Simulation summary

PBE predicts that CePrAl2O6 (space group R32) has a density ρ of 6.50 g/cm³ and an energy above the lowest-energy combination of other phases of 1 meV atom⁻¹.

HSE06, of the electrons alone, at long wavelengths gives KMoO3F (space group P-6m2) a birefringence of 0.034 and an optical refractive index of 1.424.

r2SCAN+rVV10 predicts that Na2NiP2 (space group Cmcm) has an E_form of -0.51 eV atom⁻¹.

PET-OMAD-S (machine-learned potential) predicts that Hf2ZrC2N (space group P-3m1) has a lowest zone-center optical phonon frequency (negative if imaginary) of 101.8 1/cm.

r2SCAN predicts that Ag (space group Fm-3m) has a computed band gap of 0.00 eV. As measured, it has a band gap of 0 eV (a metal, no gap).

r2SCAN+U predicts that Mn2SnO6 (space group C2/m) has a total magnetic moment per atom of 0.67 μ_B/atom.

PBE gives neutral oxygen in an interstitial position (O_i) in CsKBr2 (space group R-3m) (28-atom cell) a largest displacement of a host atom of 0.458 angstrom.

r2SCAN, of the electrons alone, at long wavelengths predicts that SnGe2Te3 (space group P3m1) has a birefringence of 0.616 and an optical refractive index of 6.280.

r2SCAN gives SiAsBr (space group P2_1/m) an ε_∞ of 6.18.

PBE gives B2 WMo (space group Pm-3m) a K_0 of 286 GPa.

r2SCAN predicts that Ba5Cu2Sb2Te3 (space group R-3m) has an E_form of -1.45 eV atom⁻¹.

r2SCAN predicts that NaClO3 (space group P2_13) has a r2SCAN high-frequency relative permittivity of 2.32. When it is measured, the electronic permittivity is 2.26 (square of refractive index, labelled sodium D line).

r2SCAN+rVV10 predicts that pilsenite (Bi4Te3) has a computed band gap of 0.00 eV.

r2SCAN+rVV10 predicts that K2AuAs (space group Cmme) has a density ρ of 4.78 g/cm³ and an energy of cohesion of 2.68 eV atom⁻¹.

SCAN predicts that ZrHfO4 (space group I4_1/a) (on the lattice of ZrGeO4) has a m_h* (harmonic average over directions) of 1.094 m_0.

LDA (VWN) gives NiCu2Ag (space group P4/mmm) (on the lattice of NiCu2Zn) (remark: doubtful) a mean Fermi speed of 5.481 10⁵ m/s.